When Tl5MnBr8 (space group C2) is calculated with r2SCAN+U+rVV10, the electron m* (∥ b) is 2.8 mₑ, the effective electron mass at 3° to the a direction is 3.9 mₑ and the electron effective mass at 3° from the normal to the ab plane is 45 mₑ. We ran r2SCAN meta-GGA on SrTcH9 (space group P63/mmc) and found that its m_n* parallel to the (001) plane is 1.9 mₑ and its m_e*[001] is 0.78 mₑ. When FeSbO2Br (space group P21) is calculated with r2SCAN+U+rVV10, the electron effective mass along a direction 16° from [001] is 8.3 mₑ, the m_n* at 16° to the bc-plane normal is 13 mₑ and the electron m* (∥ b) is 20 mₑ. We ran r2SCAN+rVV10 on KNa2SbBr6 (space group R3) and found that its m_n* parallel to the (001) plane is 4.6 mₑ and its m_e*[001] is 6.4 mₑ. We ran r2SCAN meta-GGA on paraelectric SrBi2Ta2O9 (space group I4/mmm) and found that its m_n* parallel to the (001) plane is 0.34 mₑ and its m_e*[001] is 7.6 mₑ. When Tl3USn2S6 (space group C2/m) is calculated with r2SCAN+rVV10, the electron m* (∥ b) is 2.9 mₑ and the electron effective mass along a is 3.2 mₑ. We ran r2SCAN meta-GGA on TlBH4 (space group Imm2) and found that its m_e*[001] is 0.65 mₑ, its electron effective mass along a is 1.0 mₑ and its electron m* (∥ b) is 1.0 mₑ. We ran r2SCAN meta-GGA on ZnCr5S8 (space group I-4m2) and found that its m_n* parallel to the (001) plane is 2.2 mₑ and its m_e*[001] is 0.70 mₑ. When RaGa2Po4 (space group I422) is calculated with r2SCAN+rVV10, the m_n* parallel to the (001) plane is 0.21 mₑ and the m_e*[001] is 0.23 mₑ. We ran r2SCAN meta-GGA on Am3NbO6 (space group P21/c) and found that its m_e*[001] is 19 mₑ and its electron m* (∥ b) is 23 mₑ. When rhombohedral DyOF is calculated with r2SCAN meta-GGA, the m_n* parallel to the (001) plane is 0.89 mₑ. When KTmCl4 (space group C2/c) is calculated with r2SCAN+rVV10, the electron effective mass along a direction 4° from [001] is 1.4 mₑ, the m_n* at 4° to the bc-plane normal is 7.8 mₑ and the electron m* (∥ b) is 8.4 mₑ. When FeAmO3 (space group Pnma) is calculated with r2SCAN+U, the electron m* (∥ b) is 6.6 mₑ, the m_e*[001] is 7.1 mₑ and the electron effective mass along a is 9.3 mₑ. When Tl2CdSe4 (space group I-4) is calculated with r2SCAN+rVV10, the m_n* parallel to the (001) plane is 0.076 mₑ and the m_e*[001] is 0.12 mₑ. We ran r2SCAN+U on Ca2NiPoO6 (space group P21/c) and found that its electron m* (∥ b) is 0.63 mₑ, its electron effective mass at 5° from the normal to the ab plane is 0.77 mₑ and its effective electron mass at 5° to the a direction is 0.89 mₑ. We ran r2SCAN+rVV10 on HgGaSeBr (space group P3m1) and found that its m_n* parallel to the (001) plane is 0.18 mₑ and its m_e*[001] is 0.25 mₑ.